DFT results

Holes in hexagonal LaPdP (P6_3/mmc) was studied in HSE06+SOC, where its Seebeck coefficient S at T = 900 K and doping concentration 1e+18 cm⁻³ equals -6 μV K⁻¹, its Seebeck coefficient S at T = 900 K and doping concentration 1e+20 cm⁻³ equals -1 μV K⁻¹ and its Seebeck coefficient S at T = 900 K and doping concentration 1e+21 cm⁻³ equals 32 μV K⁻¹. Holes in orthorhombic Ca2CdAs2 (Cmc2_1) was studied in r2SCAN+SOC, where its Seebeck coefficient S at T = 900 K and doping concentration 1e+18 cm⁻³ equals 630 μV K⁻¹, its Seebeck coefficient S at T = 900 K and doping concentration 1e+19 cm⁻³ equals 433 μV K⁻¹, its Seebeck coefficient S at T = 900 K and doping concentration 1e+20 cm⁻³ equals 248 μV K⁻¹ and its Seebeck coefficient S at T = 900 K and doping concentration 1e+21 cm⁻³ equals 112 μV K⁻¹. Electrons in trigonal AgScP2Se6 (P-31c) was studied in r2SCAN+SOC, where its Seebeck coefficient S at T = 900 K and doping concentration 1e+18 cm⁻³ equals -774 μV K⁻¹, its Seebeck coefficient S at T = 900 K and doping concentration 1e+19 cm⁻³ equals -577 μV K⁻¹, its Seebeck coefficient S at T = 900 K and doping concentration 1e+20 cm⁻³ equals -378 μV K⁻¹ and its Seebeck coefficient S at T = 900 K and doping concentration 1e+21 cm⁻³ equals -175 μV K⁻¹. Within r2SCAN+SOC, holes in hexagonal Ba3Co(CN)3 (P6_3/m) (remark: The undoped crystal's own electrons and holes change the coefficient by 10 μV/K or more up to 10¹⁸ per cm³ at 600 K and up to 10¹⁹ at 900 K, and the second set's often at heavier doping and lower temperature too. Those values hang on the gap, and on giving electrons and holes the same relaxation time. r2SCAN usually makes a gap too narrow. HSE06 gives these bands a gap of 1.18 eV) is found to have a Seebeck coefficient S at T = 900 K and doping concentration 1e+18 cm⁻³ of 32 μV K⁻¹, a Seebeck coefficient S at T = 900 K and doping concentration 1e+19 cm⁻³ of 451 μV K⁻¹, a Seebeck coefficient S at T = 900 K and doping concentration 1e+20 cm⁻³ of 357 μV K⁻¹ and a Seebeck coefficient S at T = 900 K and doping concentration 1e+21 cm⁻³ of 156 μV K⁻¹. Within HSE06+SOC, electrons in orthorhombic hafnium titanate (Cmmm) is found to have a Seebeck coefficient S at T = 900 K and doping concentration 1e+18 cm⁻³ of -797 μV K⁻¹, a Seebeck coefficient S at T = 900 K and doping concentration 1e+19 cm⁻³ of -598 μV K⁻¹, a Seebeck coefficient S at T = 900 K and doping concentration 1e+20 cm⁻³ of -402 μV K⁻¹ and a Seebeck coefficient S at T = 900 K and doping concentration 1e+21 cm⁻³ of -213 μV K⁻¹. Within HSE06 hybrid DFT, holes in rhombohedral CsSmS2 (R-3m) is found to have a Seebeck coefficient S at T = 900 K and doping concentration 1e+18 cm⁻³ of 768 μV K⁻¹, a Seebeck coefficient S at T = 900 K and doping concentration 1e+19 cm⁻³ of 570 μV K⁻¹, a Seebeck coefficient S at T = 900 K and doping concentration 1e+20 cm⁻³ of 374 μV K⁻¹ and a Seebeck coefficient S at T = 900 K and doping concentration 1e+21 cm⁻³ of 196 μV K⁻¹. Within r2SCAN+SOC, electrons in CaAgBi (P63/mmc) (remark: The undoped crystal's own electrons and holes change the coefficient by 10 μV/K or more up to 10²⁰ per cm³ at 300 K, up to 10²¹ at 600 K and up to 10²¹ at 900 K, and the second set's often at heavier doping and lower temperature too. Those values hang on the overlap, and on giving electrons and holes the same relaxation time. r2SCAN can close a real gap. HSE06 gives these bands no gap) is found to have a Seebeck coefficient S at T = 900 K and doping concentration 1e+18 cm⁻³ of -72 μV K⁻¹, a Seebeck coefficient S at T = 900 K and doping concentration 1e+19 cm⁻³ of -73 μV K⁻¹, a Seebeck coefficient S at T = 900 K and doping concentration 1e+20 cm⁻³ of -81 μV K⁻¹ and a Seebeck coefficient S at T = 900 K and doping concentration 1e+21 cm⁻³ of -79 μV K⁻¹. Within r2SCAN+SOC, holes in LiYF4 (I41/a) (remark: The holes are so heavy that they may hop rather than move in bands, which the calculation assumes) is found to have a Seebeck coefficient S at T = 900 K and doping concentration 1e+18 cm⁻³ of 937 μV K⁻¹, a Seebeck coefficient S at T = 900 K and doping concentration 1e+19 cm⁻³ of 739 μV K⁻¹, a Seebeck coefficient S at T = 900 K and doping concentration 1e+20 cm⁻³ of 540 μV K⁻¹ and a Seebeck coefficient S at T = 900 K and doping concentration 1e+21 cm⁻³ of 342 μV K⁻¹. Within HSE06+SOC, holes in Cd2Si2AsP3 (C2) is found to have a Seebeck coefficient S at T = 900 K and doping concentration 1e+18 cm⁻³ of 701 μV K⁻¹, a Seebeck coefficient S at T = 900 K and doping concentration 1e+19 cm⁻³ of 504 μV K⁻¹, a Seebeck coefficient S at T = 900 K and doping concentration 1e+20 cm⁻³ of 317 μV K⁻¹ and a Seebeck coefficient S at T = 900 K and doping concentration 1e+21 cm⁻³ of 156 μV K⁻¹. Within r2SCAN+SOC, holes in triclinic TeS (P1) (remark: The undoped crystal's own electrons and holes change the coefficient by 10 μV/K or more up to 10¹⁸ per cm³ at 900 K, and the second set's often at heavier doping and lower temperature too. Those values hang on the gap, and on giving electrons and holes the same relaxation time. r2SCAN usually makes a gap too narrow. HSE06 gives these bands a gap of 1.33 eV) is found to have a Seebeck coefficient S at T = 900 K and doping concentration 1e+18 cm⁻³ of 575 μV K⁻¹, a Seebeck coefficient S at T = 900 K and doping concentration 1e+19 cm⁻³ of 498 μV K⁻¹, a Seebeck coefficient S at T = 900 K and doping concentration 1e+20 cm⁻³ of 305 μV K⁻¹ and a Seebeck coefficient S at T = 900 K and doping concentration 1e+21 cm⁻³ of 126 μV K⁻¹. Within r2SCAN+SOC, holes in Ba2LuTaO6 (Fm-3m) is found to have a Seebeck coefficient S at T = 900 K and doping concentration 1e+18 cm⁻³ of 850 μV K⁻¹, a Seebeck coefficient S at T = 900 K and doping concentration 1e+19 cm⁻³ of 652 μV K⁻¹, a Seebeck coefficient S at T = 900 K and doping concentration 1e+20 cm⁻³ of 454 μV K⁻¹ and a Seebeck coefficient S at T = 900 K and doping concentration 1e+21 cm⁻³ of 259 μV K⁻¹. Within r2SCAN+SOC, holes in tetragonal Al2SiTe (I-42d) (remark: The undoped crystal's own electrons and holes change the coefficient by 10 μV/K or more up to 10¹⁸ per cm³ at 900 K, and the second set's often at heavier doping and lower temperature too. Those values hang on the gap, and on giving electrons and holes the same relaxation time. r2SCAN usually makes a gap too narrow. HSE06 gives these bands a gap of 1.45 eV) is found to have a Seebeck coefficient S at T = 900 K and doping concentration 1e+18 cm⁻³ of 667 μV K⁻¹, a Seebeck coefficient S at T = 900 K and doping concentration 1e+19 cm⁻³ of 481 μV K⁻¹, a Seebeck coefficient S at T = 900 K and doping concentration 1e+20 cm⁻³ of 291 μV K⁻¹ and a Seebeck coefficient S at T = 900 K and doping concentration 1e+21 cm⁻³ of 129 μV K⁻¹. Holes in monoclinic potassium dioxodithiomolybdate (C2/c) was studied in HSE06+SOC, where its Seebeck coefficient S at T = 900 K and doping concentration 1e+18 cm⁻³ equals 732 μV K⁻¹, its Seebeck coefficient S at T = 900 K and doping concentration 1e+19 cm⁻³ equals 533 μV K⁻¹, its Seebeck coefficient S at T = 900 K and doping concentration 1e+20 cm⁻³ equals 335 μV K⁻¹ and its Seebeck coefficient S at T = 900 K and doping concentration 1e+21 cm⁻³ equals 133 μV K⁻¹. Holes in rhombohedral GaAlSb2 (R3m) was studied in r2SCAN+SOC (remark: The undoped crystal's own electrons and holes change the coefficient by 10 μV/K or more up to 10¹⁸ per cm³ at 600 K and up to 10¹⁹ at 900 K, and the second set's often at heavier doping and lower temperature too. Those values hang on the gap, and on giving electrons and holes the same relaxation time. r2SCAN usually makes a gap too narrow. HSE06 gives these bands a gap of 0.81 eV), where its Seebeck coefficient S at T = 900 K and doping concentration 1e+18 cm⁻³ equals 87 μV K⁻¹, its Seebeck coefficient S at T = 900 K and doping concentration 1e+19 cm⁻³ equals 362 μV K⁻¹, its Seebeck coefficient S at T = 900 K and doping concentration 1e+20 cm⁻³ equals 196 μV K⁻¹ and its Seebeck coefficient S at T = 900 K and doping concentration 1e+21 cm⁻³ equals 78 μV K⁻¹. Electrons in Ca4SiN4 (P21/c) was studied in HSE06+SOC, where its Seebeck coefficient S at T = 900 K and doping concentration 1e+18 cm⁻³ equals -557 μV K⁻¹, its Seebeck coefficient S at T = 900 K and doping concentration 1e+19 cm⁻³ equals -360 μV K⁻¹ and its Seebeck coefficient S at T = 900 K and doping concentration 1e+20 cm⁻³ equals -176 μV K⁻¹. Within r2SCAN+SOC, electrons in monoclinic Sr2CrO5 (C2/m) (remark: The undoped crystal's own electrons and holes change the coefficient by 10 μV/K or more up to 10¹⁸ per cm³ at 600 K and up to 10¹⁹ at 900 K, and the second set's often at heavier doping and lower temperature too. Those values, of which some even have their sign reversed, hang on the gap, and on giving electrons and holes the same relaxation time. r2SCAN usually makes a gap too narrow. HSE06 gives these bands a gap of 2.13 eV; The electrons are so heavy that they may hop rather than move in bands, which the calculation assumes) is found to have a Seebeck coefficient S at T = 900 K and doping concentration 1e+18 cm⁻³ of 458 μV K⁻¹, a Seebeck coefficient S at T = 900 K and doping concentration 1e+19 cm⁻³ of -251 μV K⁻¹, a Seebeck coefficient S at T = 900 K and doping concentration 1e+20 cm⁻³ of -467 μV K⁻¹ and a Seebeck coefficient S at T = 900 K and doping concentration 1e+21 cm⁻³ of -274 μV K⁻¹. Electrons in rhombohedral HgCd4S5 (R3m) was studied in r2SCAN+SOC, where its Seebeck coefficient S at T = 900 K and doping concentration 1e+18 cm⁻³ equals -381 μV K⁻¹, its Seebeck coefficient S at T = 900 K and doping concentration 1e+19 cm⁻³ equals -198 μV K⁻¹ and its Seebeck coefficient S at T = 900 K and doping concentration 1e+20 cm⁻³ equals -66 μV K⁻¹. Within HSE06+SOC, holes in andalusite-type Al2GeO5 is found to have a Seebeck coefficient S at T = 900 K and doping concentration 1e+18 cm⁻³ of 784 μV K⁻¹, a Seebeck coefficient S at T = 900 K and doping concentration 1e+19 cm⁻³ of 586 μV K⁻¹, a Seebeck coefficient S at T = 900 K and doping concentration 1e+20 cm⁻³ of 388 μV K⁻¹ and a Seebeck coefficient S at T = 900 K and doping concentration 1e+21 cm⁻³ of 191 μV K⁻¹. Within HSE06+SOC, electrons in triclinic Mg3[BPO4(OH)3]2·6H2O (P-1) is found to have a Seebeck coefficient S at T = 900 K and doping concentration 1e+18 cm⁻³ of -552 μV K⁻¹, a Seebeck coefficient S at T = 900 K and doping concentration 1e+19 cm⁻³ of -354 μV K⁻¹ and a Seebeck coefficient S at T = 900 K and doping concentration 1e+20 cm⁻³ of -169 μV K⁻¹. Electrons in orthorhombic molybdenum dioxydifluoride (Cmcm) was studied in r2SCAN+SOC, where its Seebeck coefficient S at T = 900 K and doping concentration 1e+18 cm⁻³ equals -775 μV K⁻¹, its Seebeck coefficient S at T = 900 K and doping concentration 1e+19 cm⁻³ equals -577 μV K⁻¹, its Seebeck coefficient S at T = 900 K and doping concentration 1e+20 cm⁻³ equals -380 μV K⁻¹ and its Seebeck coefficient S at T = 900 K and doping concentration 1e+21 cm⁻³ equals -202 μV K⁻¹. Electrons in rhombohedral CdGaSbTe (R3m) was studied in r2SCAN+SOC (remark: The undoped crystal's own electrons and holes change the coefficient by 10 μV/K or more up to 10¹⁸ per cm³ at 600 K and up to 10¹⁸ at 900 K, and the second set's often at heavier doping and lower temperature too. Those values hang on the gap, and on giving electrons and holes the same relaxation time. r2SCAN usually makes a gap too narrow. HSE06 gives these bands a gap of 0.41 eV), where its Seebeck coefficient S at T = 900 K and doping concentration 1e+18 cm⁻³ equals -122 μV K⁻¹ and its Seebeck coefficient S at T = 900 K and doping concentration 1e+19 cm⁻³ equals -143 μV K⁻¹. Electrons in orthorhombic MgGaRhO4 (Imma) was studied in r2SCAN+SOC (remark: The undoped crystal's own electrons and holes change the coefficient by 10 μV/K or more up to 10¹⁸ per cm³ at 900 K, and the second set's often at heavier doping and lower temperature too. Those values hang on the gap, and on giving electrons and holes the same relaxation time. r2SCAN usually makes a gap too narrow. HSE06 gives these bands a gap of 2.60 eV), where its Seebeck coefficient S at T = 900 K and doping concentration 1e+18 cm⁻³ equals -598 μV K⁻¹, its Seebeck coefficient S at T = 900 K and doping concentration 1e+19 cm⁻³ equals -415 μV K⁻¹, its Seebeck coefficient S at T = 900 K and doping concentration 1e+20 cm⁻³ equals -240 μV K⁻¹ and its Seebeck coefficient S at T = 900 K and doping concentration 1e+21 cm⁻³ equals -131 μV K⁻¹. Within r2SCAN+SOC, electrons in rhombohedral uranium oxide tetrafluoride (R3m) (remark: The electrons are so heavy that they may hop rather than move in bands, which the calculation assumes) is found to have a Seebeck coefficient S at T = 900 K and doping concentration 1e+18 cm⁻³ of -887 μV K⁻¹, a Seebeck coefficient S at T = 900 K and doping concentration 1e+19 cm⁻³ of -688 μV K⁻¹, a Seebeck coefficient S at T = 900 K and doping concentration 1e+20 cm⁻³ of -490 μV K⁻¹ and a Seebeck coefficient S at T = 900 K and doping concentration 1e+21 cm⁻³ of -291 μV K⁻¹. Within r2SCAN+SOC, electrons in witherite (barium carbonate) (Pnma) is found to have a Seebeck coefficient S at T = 900 K and doping concentration 1e+18 cm⁻³ of -629 μV K⁻¹, a Seebeck coefficient S at T = 900 K and doping concentration 1e+19 cm⁻³ of -431 μV K⁻¹, a Seebeck coefficient S at T = 900 K and doping concentration 1e+20 cm⁻³ of -239 μV K⁻¹ and a Seebeck coefficient S at T = 900 K and doping concentration 1e+21 cm⁻³ of -83 μV K⁻¹. Holes in orthorhombic Ba2YGeS5 (Cmc2_1) was studied in r2SCAN+SOC (remark: The undoped crystal's own electrons and holes change the coefficient by 10 μV/K or more up to 10²¹ per cm³ at 300 K, up to 10²¹ at 600 K and up to 10²¹ at 900 K, and the second set's often at heavier doping and lower temperature too. Those values, of which some even have their sign reversed, hang on the overlap, and on giving electrons and holes the same relaxation time. r2SCAN can close a real gap. HSE06 gives these bands no gap), where its Seebeck coefficient S at T = 900 K and doping concentration 1e+18 cm⁻³ equals 0 μV K⁻¹, its Seebeck coefficient S at T = 900 K and doping concentration 1e+19 cm⁻³ equals 0 μV K⁻¹, its Seebeck coefficient S at T = 900 K and doping concentration 1e+20 cm⁻³ equals 0 μV K⁻¹ and its Seebeck coefficient S at T = 900 K and doping concentration 1e+21 cm⁻³ equals -6 μV K⁻¹. Within r2SCAN+SOC, electrons in tetragonal zinc difluoride is found to have a Seebeck coefficient S at T = 900 K and doping concentration 1e+18 cm⁻³ of -534 μV K⁻¹, a Seebeck coefficient S at T = 900 K and doping concentration 1e+19 cm⁻³ of -337 μV K⁻¹ and a Seebeck coefficient S at T = 900 K and doping concentration 1e+20 cm⁻³ of -155 μV K⁻¹. Within r2SCAN+SOC, electrons in cubic InGa7Sb8 (F-43m) (remark: The undoped crystal's own electrons and holes change the coefficient by 10 μV/K or more up to 10¹⁸ per cm³ at 600 K and up to 10¹⁹ at 900 K, and the second set's often at heavier doping and lower temperature too. Those values hang on the gap, and on giving electrons and holes the same relaxation time. r2SCAN usually makes a gap too narrow. HSE06 gives these bands a gap of 0.42 eV) is found to have a Seebeck coefficient S at T = 900 K and doping concentration 1e+18 cm⁻³ of -130 μV K⁻¹, a Seebeck coefficient S at T = 900 K and doping concentration 1e+19 cm⁻³ of -219 μV K⁻¹ and a Seebeck coefficient S at T = 900 K and doping concentration 1e+20 cm⁻³ of -177 μV K⁻¹. Electrons in pavonite (AgBi3S5) was studied in r2SCAN+SOC (remark: The undoped crystal's own electrons and holes change the coefficient by 10 μV/K or more up to 10¹⁹ per cm³ at 600 K and up to 10¹⁹ at 900 K, and the second set's often at heavier doping and lower temperature too. Those values hang on the gap, and on giving electrons and holes the same relaxation time. r2SCAN usually makes a gap too narrow), where its Seebeck coefficient S at T = 900 K and doping concentration 1e+18 cm⁻³ equals -75 μV K⁻¹, its Seebeck coefficient S at T = 900 K and doping concentration 1e+19 cm⁻³ equals -147 μV K⁻¹, its Seebeck coefficient S at T = 900 K and doping concentration 1e+20 cm⁻³ equals -182 μV K⁻¹ and its Seebeck coefficient S at T = 900 K and doping concentration 1e+21 cm⁻³ equals -51 μV K⁻¹. Holes in 1T-TiS2 (P-3m1) was studied in r2SCAN+SOC (remark: The undoped crystal's own electrons and holes change the coefficient by 10 μV/K or more up to 10¹⁹ per cm³ at 300 K, up to 10²⁰ at 600 K and up to 10²⁰ at 900 K, and the second set's often at heavier doping and lower temperature too. Those values hang on the gap, and on giving electrons and holes the same relaxation time. r2SCAN usually makes a gap too narrow. HSE06 gives these bands a gap of 0.57 eV), where its Seebeck coefficient S at T = 900 K and doping concentration 1e+18 cm⁻³ equals 56 μV K⁻¹, its Seebeck coefficient S at T = 900 K and doping concentration 1e+19 cm⁻³ equals 65 μV K⁻¹, its Seebeck coefficient S at T = 900 K and doping concentration 1e+20 cm⁻³ equals 128 μV K⁻¹ and its Seebeck coefficient S at T = 900 K and doping concentration 1e+21 cm⁻³ equals 110 μV K⁻¹. Within HSE06+SOC, holes in triclinic ZnIn3AsTe4 (P1) is found to have a Seebeck coefficient S at T = 900 K and doping concentration 1e+18 cm⁻³ of 608 μV K⁻¹, a Seebeck coefficient S at T = 900 K and doping concentration 1e+19 cm⁻³ of 412 μV K⁻¹, a Seebeck coefficient S at T = 900 K and doping concentration 1e+20 cm⁻³ of 223 μV K⁻¹ and a Seebeck coefficient S at T = 900 K and doping concentration 1e+21 cm⁻³ of 78 μV K⁻¹. Within r2SCAN+SOC, holes in alpha-beryllium sulphate (remark: The holes are so heavy that they may hop rather than move in bands, which the calculation assumes) is found to have a Seebeck coefficient S at T = 900 K and doping concentration 1e+18 cm⁻³ of 946 μV K⁻¹, a Seebeck coefficient S at T = 900 K and doping concentration 1e+19 cm⁻³ of 748 μV K⁻¹, a Seebeck coefficient S at T = 900 K and doping concentration 1e+20 cm⁻³ of 549 μV K⁻¹ and a Seebeck coefficient S at T = 900 K and doping concentration 1e+21 cm⁻³ of 351 μV K⁻¹. Holes in monoclinic BaBi2F8 (C2/m) was studied in r2SCAN+SOC, where its Seebeck coefficient S at T = 900 K and doping concentration 1e+18 cm⁻³ equals 741 μV K⁻¹, its Seebeck coefficient S at T = 900 K and doping concentration 1e+19 cm⁻³ equals 543 μV K⁻¹, its Seebeck coefficient S at T = 900 K and doping concentration 1e+20 cm⁻³ equals 345 μV K⁻¹ and its Seebeck coefficient S at T = 900 K and doping concentration 1e+21 cm⁻³ equals 151 μV K⁻¹.